DFT results

rhombohedral STeTi (R-3m) by rVV10 -> unit cell volume (hexagonal axes, 18 atoms) 436.1 Å³
rhombohedral ClGeSr (R-3m) by PBEsol -> unit cell volume (hexagonal axes, 18 atoms) 500.7 Å³
cubic BeCuP (F-43m) by MACE-MPA-0+D3(BJ) (machine-learned potential) -> unit cell volume 146.5 Å³, number of atoms in the cell 12
tetragonal Ga2O6Sr3 (I4/mmm) by r2SCAN -> unit cell volume 299.9 Å³, number of formula units Z 2